Calculated properties

Calculations on IrVHf₂O₈ [Cmm2] with HSE06 hybrid DFT yield a computed smallest direct gap of 1.163 eV.